Within r2SCAN+rVV10 with HSE06 band edges, the PtTe/SnS2 monolayer junction (remark: this method failed a lab check: a barrier's change between two contacts, against spectra) is found to have a ΦBn of 0.258 eV and a ΦBp of 2.205 eV.
Ni(001) on HfO2(001) (baddeleyite structure) was studied in r2SCAN+rVV10 with HSE06 band edges, where its ΦBn equals 1.87 eV. When Ni on HfO2 is measured, the Schottky barrier for electrons is 3.4 eV (ALD film on (100) Si, internal photoemission).
Within r2SCAN with HSE06 band edges, ZrNi3 on GaSb(110) (remark: this method failed its lab check) is found to have a ΦBn of 0.26 eV and a ΦBp of 0.28 eV.
LiF(001) with a Ca(001) overlayer was studied in r2SCAN+rVV10 with HSE06 band edges, where its ΦBn equals 3.71 eV.
Ni3Sn4(001) [C2/m] on an AlGaAs2(001) [P-4m2] [zincblende (100)] substrate was studied in r2SCAN+rVV10 with HSE06 band edges (remark: this method failed a lab check: a barrier's change between two metals on one substrate), where its ΦBn equals 1.12 eV and its ΦBp equals 0.63 eV.
Within r2SCAN+rVV10 with HSE06 band edges, YPd3(110) [Pm-3m] on an InGaAs2(100) [P-4m2] [zincblende (110)] substrate (remark: this method failed a lab check: a barrier's change between two metals on one substrate) is found to have a ΦBn of 0.28 eV and a ΦBp of 0.28 eV.
Within r2SCAN+rVV10 with HSE06 band edges, the Au(111)/GaSe monolayer junction (remark: this method failed a lab check: a barrier's change between two contacts, against spectra) is found to have a ΦBn of 1.08 eV and a ΦBp of 1.91 eV.
Within r2SCAN, NiSi(212)/Si(001) contact with N dopant atoms on interfacial Si sites (1.69×10¹⁴ per cm²) (remark: another sort of site lies lower; an idealized interface; this method failed its lab check) is found to have an electron barrier height of 0.56 eV and a Schottky barrier height to p-type material, φBp of 0.22 eV.
Within r2SCAN+rVV10 with HSE06 band edges, Pnma Cr3C2(001) on Pnma SrSnO3(001), fit 2 (remark: this method failed a lab check: a barrier's change between two metals on one substrate) is found to have a ΦBn of 0.00280 eV and a ΦBp of 3.57 eV.
TaN(11-20) [P-62m] on an AlSb(110) [F-43m] substrate, fit 2 was studied in r2SCAN+rVV10 with HSE06 band edges (remark: this method failed a lab check: a barrier's change between two metals on one substrate), where its ΦBn equals 1.02 eV and its ΦBp equals 0.530 eV.
Within r2SCAN with HSE06 band edges, a TaRu contact to SiGe(110) (remark: this method failed its lab check) is found to have a ΦBn of 0.74 eV and a ΦBp of 0.29 eV.
Within r2SCAN with HSE06 band edges, a CaSi contact to InGaP2(110) (remark: this method failed a lab check: a barrier's change between two contacts on one III–V crystal; this method failed a lab check: a barrier's change between two nitrides or other such compounds on Si or Ge) is found to have a ΦBn of 0.483 eV and a ΦBp of 1.25 eV.
Within r2SCAN with HSE06 band edges, a WSi2 contact to O-terminated diamond(111) (remark: this method failed its lab check) is found to have a ΦBn of 2.47 eV and a ΦBp of 2.83 eV.
SmRh(100) [Pm-3m] on a CsAuCl3(001) [I4/mmm] substrate was studied in r2SCAN+rVV10 with HSE06 band edges (remark: this method failed a lab check: a barrier's change between two metals on one substrate; 4f levels left out), where its ΦBn equals 0.12 eV and its ΦBp equals 0.72 eV.
Cr(100) [Im-3m] on a ZnSe2(100) [Pa-3] substrate was studied in r2SCAN+rVV10 with HSE06 band edges (remark: this method failed a lab check: a barrier's change between two metals on one substrate), where its ΦBn equals 0.83 eV and its ΦBp equals 0.83 eV.
Fm-3m Al(110) on Cmm2 V2MoO8(010) was studied in r2SCAN+rVV10 with HSE06 band edges (remark: this method failed a lab check: a barrier's change between two metals on one substrate), where its ΦBn equals -0.188 eV and its ΦBp equals 2.14 eV.